First-principles data

PdRhTe4 (P2/m); r2SCAN+rVV10; ΔE$_{hull}$ 3 meV atom⁻¹; energy of cohesion 3.79 eV/atom; density of states at the Fermi energy 0.33 per eV per atom; bare Sommerfeld coefficient 4.62 mJ/(mol K²); density 8.19 g/cm3; heat of formation with spin-orbit effects included -0.409 eV/atom
Cu$_5$Au$_4$Zn (C2/m, #12); r2SCAN; ΔE$_{hull}$ 11 meV atom⁻¹; energy of cohesion 3.54 eV/atom; density of states at the Fermi energy 0.30 per eV per atom; bare Sommerfeld coefficient 7.0 mJ/(mol K²); density 13.71 g/cm3; heat of formation with spin-orbit effects included -0.090 eV/atom
Ca$_2$NiGa$_3$ (P6$_3$/mmc, #194); r2SCAN; ΔE$_{hull}$ 50 meV atom⁻¹; energy of cohesion 3.39 eV/atom; density of states at the Fermi energy 0.36 per eV per atom; bare Sommerfeld coefficient 5.04 mJ/(mol K²); density 5.17 g/cm3
Mg$_2$AgZn$_3$ (R$\bar{3}$m, #166); r2SCAN; ΔE$_{hull}$ 0.0 meV atom⁻¹; energy of cohesion 1.96 eV/atom; density of states at the Fermi energy 0.23 per eV per atom; bare Sommerfeld coefficient 3.24 mJ/(mol K²); density 5.86 g/cm3
CrNiAl$_{12}$ (Amm2, #38); r2SCAN; ΔE$_{hull}$ 56 meV atom⁻¹; energy of cohesion 3.78 eV/atom; density of states at the Fermi energy 0.30 per eV per atom; bare Sommerfeld coefficient 9.8 mJ/(mol K²); density 3.41 g/cm3
Sc$_2$Rh$_3$Sn$_2$ (R3m, #160); r2SCAN; ΔE$_{hull}$ 0.0 meV atom⁻¹; energy of cohesion 5.38 eV/atom; density of states at the Fermi energy 0.34 per eV per atom; bare Sommerfeld coefficient 5.53 mJ/(mol K²); density 8.29 g/cm3; heat of formation with spin-orbit effects included -0.958 eV/atom
Y$_2$Mn$_7$B$_3$ (P6/mmm, #191); r2SCAN; ΔE$_{hull}$ 66 meV atom⁻¹; energy of cohesion 4.36 eV/atom; density of states at the Fermi energy 0.56 per eV per atom; bare Sommerfeld coefficient 15.8 mJ/(mol K²); density 6.21 g/cm3
SrPd$_2$InGe (P4/nmm, #129); r2SCAN; ΔE$_{hull}$ 0.0 meV atom⁻¹; energy of cohesion 3.99 eV/atom; density of states at the Fermi energy 0.53 per eV per atom; bare Sommerfeld coefficient 6.30 mJ/(mol K²); density 7.61 g/cm3
Ca$_2$PdSi (R3m, #160); r2SCAN+rVV10; ΔE$_{hull}$ 101 meV atom⁻¹; energy of cohesion 4.04 eV/atom; density of states at the Fermi energy 0.58 per eV per atom; bare Sommerfeld coefficient 5.52 mJ/(mol K²); density 3.13 g/cm3
La$_5$Pt$_2$N$_2$ (Ima2, #46); r2SCAN+rVV10; ΔE$_{hull}$ 86 meV atom⁻¹; energy of cohesion 5.98 eV/atom; density of states at the Fermi energy 0.64 per eV per atom; bare Sommerfeld coefficient 13.59 mJ/(mol K²); density 8.11 g/cm3; heat of formation with spin-orbit effects included -1.189 eV/atom
YMg9Ag3 (C2/m); r2SCAN; ΔE$_{hull}$ 11 meV atom⁻¹; energy of cohesion 2.30 eV/atom; density of states at the Fermi energy 0.52 per eV per atom; bare Sommerfeld coefficient 16.1 mJ/(mol K²); density 3.80 g/cm3
BaAg$_2$AuZn (Imm2, #44); r2SCAN; ΔE$_{hull}$ 71 meV atom⁻¹; energy of cohesion 2.85 eV/atom; density of states at the Fermi energy 0.49 per eV per atom; bare Sommerfeld coefficient 5.75 mJ/(mol K²); density 8.51 g/cm3; heat of formation with spin-orbit effects included -0.314 eV/atom
Cu$_2$PdSe$_4$ (Imma, #74); r2SCAN; ΔE$_{hull}$ 49 meV atom⁻¹; energy of cohesion 3.35 eV/atom; density of states at the Fermi energy 0.59 per eV per atom; bare Sommerfeld coefficient 9.80 mJ/(mol K²); density 6.58 g/cm3
TiW$_3$B$_4$ (Pmm2, #25); r2SCAN; ΔE$_{hull}$ 10 meV atom⁻¹; energy of cohesion 7.27 eV/atom; density of states at the Fermi energy 0.34 per eV per atom; bare Sommerfeld coefficient 6.48 mJ/(mol K²); density 12.97 g/cm3; heat of formation with spin-orbit effects included -0.585 eV/atom
Mg2NiSn2 (I41/amd); r2SCAN; ΔE$_{hull}$ 81 meV atom⁻¹; energy of cohesion 3.08 eV/atom; density of states at the Fermi energy 0.40 per eV per atom; bare Sommerfeld coefficient 4.75 mJ/(mol K²); density 5.46 g/cm3; heat of formation with spin-orbit effects included -0.161 eV/atom
Ba$_3$AlS$_5$ (I4/mcm, #140); r2SCAN+rVV10; ΔE$_{hull}$ 88 meV atom⁻¹; energy of cohesion 4.86 eV/atom; density of states at the Fermi energy 0.74 per eV per atom; bare Sommerfeld coefficient 15.75 mJ/(mol K²); density 4.12 g/cm3
Ba$_3$Rh$_2$Sn$_3$ (Cmcm, #63); r2SCAN; ΔE$_{hull}$ 78 meV atom⁻¹; energy of cohesion 3.99 eV/atom; density of states at the Fermi energy 0.67 per eV per atom; bare Sommerfeld coefficient 12.64 mJ/(mol K²); density 6.69 g/cm3; heat of formation with spin-orbit effects included -0.640 eV/atom
Ba$_3$Ag$_2$ (I4/mmm, #139); r2SCAN+rVV10; ΔE$_{hull}$ 16 meV atom⁻¹; energy of cohesion 2.78 eV/atom; density of states at the Fermi energy 0.96 per eV per atom; bare Sommerfeld coefficient 11.25 mJ/(mol K²); density 5.40 g/cm3
Hf$_6$ZnIn$_2$ (P$\bar{6}$2m, #189); r2SCAN; ΔE$_{hull}$ 40 meV atom⁻¹; energy of cohesion 5.11 eV/atom; density of states at the Fermi energy 0.74 per eV per atom; bare Sommerfeld coefficient 15.75 mJ/(mol K²); density 11.87 g/cm3; heat of formation with spin-orbit effects included -0.177 eV/atom
Mg$_4$Pd$_5$In (P4/mmm, #123); r2SCAN; ΔE$_{hull}$ 18 meV atom⁻¹; energy of cohesion 3.67 eV/atom; density of states at the Fermi energy 0.36 per eV per atom; bare Sommerfeld coefficient 8.6 mJ/(mol K²); density 7.69 g/cm3
CaMgGa$_2$ (P4/mmm, #123); r2SCAN; ΔE$_{hull}$ 100 meV atom⁻¹; energy of cohesion 2.72 eV/atom; density of states at the Fermi energy 0.27 per eV per atom; bare Sommerfeld coefficient 2.56 mJ/(mol K²); density 4.02 g/cm3
NH4InI3 (Pmm2); r2SCAN+rVV10; ΔE$_{hull}$ 44 meV atom⁻¹; energy of cohesion 2.83 eV/atom; density of states at the Fermi energy 0.11 per eV per atom; bare Sommerfeld coefficient 2.43 mJ/(mol K²); density 3.89 g/cm3; heat of formation with spin-orbit effects included -0.478 eV/atom
Y$_4$W$_2$Ge$_3$C$_3$ (C2/c, #15); r2SCAN; ΔE$_{hull}$ 94 meV atom⁻¹; energy of cohesion 6.13 eV/atom; density of states at the Fermi energy 0.37 per eV per atom; bare Sommerfeld coefficient 10.4 mJ/(mol K²); density 7.90 g/cm3; heat of formation with spin-orbit effects included -0.549 eV/atom
Ca$_3$PtAl$_3$Si$_2$ (P$\bar{6}$2m, #189); r2SCAN; ΔE$_{hull}$ 18 meV atom⁻¹; energy of cohesion 4.28 eV/atom; density of states at the Fermi energy 0.34 per eV per atom; bare Sommerfeld coefficient 7.29 mJ/(mol K²); density 4.19 g/cm3; heat of formation with spin-orbit effects included -0.715 eV/atom
AuTi2S4 (Fd-3m); r2SCAN; ΔE$_{hull}$ 88 meV atom⁻¹; energy of cohesion 4.71 eV/atom; density of states at the Fermi energy 0.40 per eV per atom; bare Sommerfeld coefficient 6.65 mJ/(mol K²); density 5.18 g/cm3; heat of formation with spin-orbit effects included -1.194 eV/atom
La$_2$Pd$_2$Zn$_{15}$ (R$\bar{3}$m, #166); r2SCAN; ΔE$_{hull}$ 7 meV atom⁻¹; energy of cohesion 2.39 eV/atom; density of states at the Fermi energy 0.35 per eV per atom; bare Sommerfeld coefficient 15.8 mJ/(mol K²); density 7.87 g/cm3
NaEu$_3$(SO$_4$)$_4$ (Pm, #6); r2SCAN; ΔE$_{hull}$ 0.0 meV atom⁻¹; energy of cohesion 4.98 eV/atom; density of states at the Fermi energy 0.63 per eV per atom; bare Sommerfeld coefficient 35.8 mJ/(mol K²); density 4.85 g/cm3
tetragonal K2TlCuCl5 (P4/mmm); r2SCAN+U+rVV10; ΔE$_{hull}$ 38 meV atom⁻¹; density of states at the Fermi energy 0.25 per eV per atom; bare Sommerfeld coefficient 5.22 mJ/(mol K²); density 3.69 g/cm3; heat of formation with spin-orbit effects included -1.460 eV/atom
LaZnGe (P6$_3$/mmc, #194); r2SCAN; ΔE$_{hull}$ 9 meV atom⁻¹; energy of cohesion 3.89 eV/atom; density of states at the Fermi energy 0.61 per eV per atom; bare Sommerfeld coefficient 4.35 mJ/(mol K²); density 6.62 g/cm3
K4NaHg3F12 (Im-3m); r2SCAN; ΔE$_{hull}$ 36 meV atom⁻¹; energy of cohesion 3.05 eV/atom; density of states at the Fermi energy 0.26 per eV per atom; bare Sommerfeld coefficient 12.2 mJ/(mol K²); density 4.78 g/cm3; heat of formation with spin-orbit effects included -2.226 eV/atom
Li7CuSi2 (Pnma); r2SCAN; ΔE$_{hull}$ 3 meV atom⁻¹; energy of cohesion 2.67 eV/atom; density of states at the Fermi energy 0.18 per eV per atom; bare Sommerfeld coefficient 4.1 mJ/(mol K²); density 1.87 g/cm3
Ca$_3$Sn$_2$N$_2$ (P2$_1$/m, #11); r2SCAN; ΔE$_{hull}$ 48 meV atom⁻¹; energy of cohesion 3.95 eV/atom; density of states at the Fermi energy 0.17 per eV per atom; bare Sommerfeld coefficient 2.87 mJ/(mol K²); density 4.26 g/cm3; heat of formation with spin-orbit effects included -0.760 eV/atom